compound, symmetry, functional, result
K3Tl2InO6, C2/m, DFT-r2SCAN, density of states effective mass for electrons 0.34 m₀; effective density of states in the conduction band at room temperature 4.9e+18 cm^-3; ΔE to next CB 2.85 eV; effective mass (holes) 3.0 m₀; valence-band density-of-states effective mass 9.6 m₀; effective DOS N_v (T = 300 K) 7.4e+20 cm^-3
Hf4CoCuAs2, Pm, DFT-r2SCAN, EFG tensor eigenvalue V_zz for Co -5.81 ×10²¹ V/m²; η_Q(Co) 0.17; absolute value of the nuclear quadrupole coupling constant of cobalt 59.0 MHz; position of the highest-frequency peak in the cobalt NQR spectrum 12.6 MHz; EFG tensor eigenvalue V_zz for Cu -4.06 ×10²¹ V/m²; η_Q(Cu) 0.80
BaWSiN4, P63, DFT-r2SCAN, ion-clamped dielectric constant (r²SCAN) 5.09
Mg2Ir2Si, P4/mbm, DFT-r2SCAN, EFG tensor eigenvalue V_zz for Mg 2.17 ×10²¹ V/m²; η_Q(Mg) 0.39; absolute value of the nuclear quadrupole coupling constant of magnesium 10.4 MHz; position of the highest-frequency peak in the magnesium NQR spectrum 3.04 MHz; EFG tensor eigenvalue V_zz for Si 7.80 ×10²¹ V/m²; η_Q(Si) 0.00